First-principles data

BaB2S6 in #64 / DFT (r2SCAN) / energy above the convex hull: 0.0 meV/atom / cohesive energy (E_coh): 4.47 eV per atom / ρ_calc: 3.01 g cm⁻³
CoPt3 in Pmmm / DFT-PBEsol / D(E) averaged from about 0.4 eV below to about 0.4 eV above E_F: 1.262 states/eV per atom / electron spin polarization in an energy window around E_F: -24.03 % / G_VRH: 100.1 GPa / Young's modulus E in the Hill approximation: 266.9 GPa / largest atomic spin magnetic moment: 1.964 Bohr magnetons / ν (Hill average): 0.333 [observed: CoPt3 (L1_2 ordered, Pm-3m): ordered moment = 1.64 μB (for Co, bulk, chemically ordered, polarized neutron scattering)]
Zn3LaAs3 in #148 / DFT (r2SCAN) / energy above the convex hull: 0.0 meV/atom / cohesive energy (E_coh): 3.14 eV per atom / ρ_calc: 5.85 g cm⁻³
AuAgBaSiTe4 in #5 / r2SCAN + spin-orbit coupling (remark: The undoped crystal's own electrons and holes change the coefficient by 10 μV/K or more up to 10¹⁸ per cm³ at 300 K, up to 10¹⁹ at 600 K and up to 10¹⁹ at 900 K, and the second set's often at heavier doping and lower temperature too. Those values hang on the gap, and on giving electrons and holes the same relaxation time. r2SCAN usually makes a gap too narrow. HSE06 gives these bands a gap of 0.44 eV) / intrinsic S at room temperature along the principal axis with the smallest σ: -78 μV/K / intrinsic S at T = 600 K along the principal axis with the smallest σ: -61 μV/K / intrinsic S at T = 900 K along the principal axis with the smallest σ: -49 μV/K
Fe2Mn3Ge3 in #193 / DFT (r2SCAN) / maximum phonon wavenumber: 318 cm⁻¹ / DOS-weighted average phonon frequency ω_av: 183 cm⁻¹ / Debye temperature θ_D from the average phonon frequency: 352 K / maximum phonon gap: 0 cm⁻¹ / phonon zero-point energy E_ZP: 34.1 meV/atom / specific heat at constant volume at 298 K: 0.376 J g⁻¹ K⁻¹
lanthanum orthoantimonate (001) surface in #15, 8.2 Å slab / optB88-vdW / surface electron affinity: 3.7 eV
NiPt2Ti3 in #11 / SevenNet-0 (machine-learned potential) / K_0: 158 GPa
epsilon-iron(III) oxyhydroxide / r2SCAN+U / m_e* along a: 1.4 m₀ / m_e* along b: 25 m₀
Ru4EuLaSi4 in #123 / DFT (r2SCAN) / interband imaginary permittivity ε″ at 0.5 eV: 45 / interband imaginary permittivity ε″ at 0.75 eV: 23 / interband imaginary permittivity ε″ at 1 eV: 28 / interband imaginary permittivity ε″ at 1.25 eV: 15 / interband imaginary permittivity ε″ at 1.5 eV: 12 / interband imaginary permittivity ε″ at 2 eV: 16
MgSrBaP2 in #36 / DFT (r2SCAN) / refractive index for light polarized along the a axis: 2.689 / refractive index for light polarized along the b axis: 2.670 / refractive index for polarisation parallel to the c-axis: 2.699
Tl4TeS in #15 / r2SCAN+rVV10 / energy above the convex hull: 32 meV/atom / cohesive energy (E_coh): 2.85 eV per atom / ρ_calc: 8.70 g cm⁻³ / formation energy with SOC: -0.281 eV per atom
RbNaMgTe2 in I-4m2 / r2SCAN+rVV10 / electron DOS effective mass: 0.23 m₀ / effective density of states in the conduction band at room temperature: 2.8e+18 cm^-3 / energy separation between the two lowest conduction bands: 0.78 eV / effective mass of holes: 0.91 m₀ / density of states effective mass of holes: 2.6 m₀ / effective density of states at the valence band edge at room temperature: 1.1e+20 cm^-3
rock-salt calcium monoselenide / HSE06+D3 / total magnetic moment per atom: 0.0 μB per atom
SrLaPd2In4 in Amm2 / DFT (r2SCAN) / bare conduction-electron plasma energy E_p: 3.60 eV / minimum Drude plasma frequency over polarization directions: 3.52 eV / lowest plasmon energy ħω_pl: 11.69 eV / solar absorptance of an opaque sample: 42 % / light transmittance τ_v of a 10 nm layer: 23 % / bandwidth of hyperbolic dispersion: 0.00 eV
C10H2F4O2Te in #2 / rVV10 (remark: without LO-TO splitting) / maximum zone-center phonon frequency (no LO-TO splitting): 3180 cm⁻¹
YPSe3S in P-1 / r2SCAN+rVV10 / energy above the convex hull: 11 meV/atom / cohesive energy (E_coh): 4.22 eV per atom / ρ_calc: 4.13 g cm⁻³
Ca2Rh2Zn in C2/c / DFT (r2SCAN) / Drude plasma frequency: 2.77 eV / r.m.s. Fermi speed: 3.55 ×10⁵ m/s / ρ·λ: 24.8 ×10⁻¹⁶ Ω m² / min. plasma freq.: 2.41 eV / largest principal plasma frequency: 3.22 eV / ρλ along the most favorable axis: 20.5 ×10⁻¹⁶ Ω m²
Zn2SeS in #156, p-type carriers / HSE06 + spin-orbit coupling / maximum power factor divided by relaxation time at room temperature with a Seebeck coefficient magnitude of at least 100 μV/K: 3.5 ×10¹⁰ W/(m K² s)
Fe3Pt4PdNi4 in Pm, neutral Ni vacancy (next to 4 Fe, 2 Ni, 2 Pd and 4 Pt), 24-atom cell / DFT (r2SCAN) / D(E) averaged from about 0.4 eV below to about 0.4 eV above E_F: 0.618 states/eV per atom / electron spin polarization in an energy window around E_F: -52.08 % / total magnetic moment per cell: 30.05 Bohr magnetons / largest atomic spin magnetic moment: 3.477 Bohr magnetons
Al6YLa in #160 / DFT (r2SCAN) / absorption cross section per unit volume of a small sphere in water from 400 to 700 nm: 11 μm²/μm³ / absorption cross section per unit volume of a small sphere in water from 700 to 1350 nm: 3.6 μm²/μm³
Ti3P-type Nb3Si in #86 / DFT-PBEsol / electrical resistivity at 300 K: 110 μΩ-cm
Tb2ReC2 in Pnma / DFT (r2SCAN) / modulus of rigidity: 76.9 GPa / E: 193 GPa / negative ratio of transverse to axial strain: 0.25 / ρ_calc: 10.5 g cm⁻³ / bulk modulus −V(∂P/∂V): 129 GPa / A_U: 0.31
Fe3(PO4)2·8H2O in #12 / r2SCAN+U+rVV10 / d_NN(H–O): 0.98 Å / d_NN(P–O): 1.53 Å / d_NN(Fe–O): 2.03 Å
WSr2O5 in #15 / DFT (r2SCAN) / principal EFG component V_zz at the Sr site: 8.67 ×10²¹ V/m² / η_Q(Sr): 0.17 / Sr quadrupolar coupling constant C_Q (absolute value): 63.9 MHz / maximum strontium nuclear quadrupole resonance (NQR) frequency: 10.6 MHz / principal EFG component V_zz at the W site: 34.9 ×10²¹ V/m² / η_Q(W): 0.56
PdCo2Si2 in #127 / WC / D(E) averaged from about 0.2 eV below to about 0.2 eV above E_F: 0.541 states/eV per atom
C14H14Cl4O in P-1 / r2SCAN+rVV10 / electron effective mass: 5.80 m₀
dicesium disulfide in #55 / r2SCAN+rVV10 / Wulff-averaged surface energy: 0.29 J/m² / proportion of the equilibrium particle surface occupied by the dominant facet type: 38 % / Wulff shape flatness: 1.09 / crystal elongation from the Wulff construction: 1.11 / equilibrium crystal shape (ECS) sphericity Ψ: 0.92 / E_f of a 5 nm nanoparticle: -1.080 eV per atom
hafnium zirconate in #7, Al_Hf–Y_Zr complex, chemically ordered alloy / DFT (r2SCAN) (remark: the host may rearrange around Al_Hf–Y_Zr(0)) / (−2/0) defect level above the top of the valence band: 0.62 eV
Sc3NSe in #63 / DFT (r2SCAN) / principal EFG component V_zz at the N site: -1.00 ×10²¹ V/m² / η_Q(N): 0.13 / N quadrupolar coupling constant C_Q (absolute value): 0.495 MHz / maximum nitrogen nuclear quadrupole resonance (NQR) frequency: 0.387 MHz / principal EFG component V_zz at the Se site: -9.15 ×10²¹ V/m² / η_Q(Se): 0.26
Pm2BaF8 in #12 / DFT (r2SCAN) (remark: 4f levels left out) / energy above the convex hull: 7 meV/atom / ρ_calc: 5.83 g cm⁻³
YCuZrS4 in Imma, at 300 K / DFT (r2SCAN) / phonon frequency below which 50% of the heat is carried: 38 cm⁻¹ / phonon frequency below which 90% of the heat is carried: 119 cm⁻¹
Cc Cu2SiSe3(010) on Pnma NaMgF3(001) / r2SCAN+rVV10 with HSE06 band edges / valence band step from the substrate to the film: 6.36 eV / conduction band step from the substrate to the film: -1.84 eV